Crystal & Space group & Case & Functional & Remark & Result \\
\hline
VNiZn & Pmmn & - & r2SCAN & - & electrons per atom (filled shells, V 3d) 4.0; band centre from the Fermi level (filled shells, V 3d) -2.14 eV; electrons per atom (filled shells, Ni 3d) 8.9; band centre from the Fermi level (filled shells, Ni 3d) -2.46 eV; electrons per atom (filled shells, Zn 3d) 10; band centre from the Fermi level (filled shells, Zn 3d) -7.82 eV \\
C$_{16}$H$_{18}$CuO$_{10}$ & P-1 & - & r²SCAN+rVV10 & - & hole mass (along b) 9.4 m_e \\
Y$_6$CN$_2$S$_2$ & C2/m & - & r2SCAN & metallic, and in good metals electrons carry most of the heat & bulk over shear modulus 1.48; longitudinal sound speed 6.30 km/s; transverse sound speed 3.75 km/s; mean sound speed 4.15 km/s; Debye temperature 463 K; minimum lattice thermal conductivity 1.1 W/(m K) \\
monoclinic lanthanum tantalate & P2$_1$/c & (100) face, O termination above LaO & r2SCAN & - & surface energy 0.86 J/m2 \\
Zn$_3$BeS$_2$Se$_2$ & R3m & (11-20) face, thickness t = 5.7 Å & SG4 & - & surface ionization energy 5.85 eV \\
a-O$_{62.5}$Al$_{25}$Hf$_{12.5}$ & - & cobalt substituting for aluminum, mean across sites & HSE06 & this method failed its lab check; a learned potential made the glass & transition level above valence band (+1/0) 0.59 eV; transition level below conduction band (+1/0) 5.14 eV; transition level above valence band (0/-1) 2.38 eV; transition level below conduction band (0/-1) 3.35 eV; transition level above valence band (-1/-2) 5.34 eV; transition level below conduction band (-1/-2) 0.39 eV \\
Ga$_2$PtLaSi & I4mm & - & r2SCAN & - & permittivity at 633 nm (ε1) 1.1; permittivity at 633 nm (ε2) 23 \\
CuYCaTe$_2$Se & Cmcm & holes & r²SCAN + spin-orbit coupling & The undoped crystal's own electrons and holes change the coefficient by 10 μV/K or more up to 10¹⁹ per cm³ at 900 K, and the second set's often at heavier doping and lower temperature too. Those values hang on the gap, and on giving electrons and holes the same relaxation time. r2SCAN usually makes a gap too narrow. HSE06 gives these bands a gap of 1.01 eV & Seebeck coefficient at 300 K (doping 1e+18 per cm³) 386 μV/K; Seebeck coefficient at 300 K (doping 1e+19 per cm³) 201 μV/K; Seebeck coefficient at 300 K (doping 1e+20 per cm³) 91 μV/K; Seebeck coefficient at 300 K (doping 1e+21 per cm³) 27 μV/K \\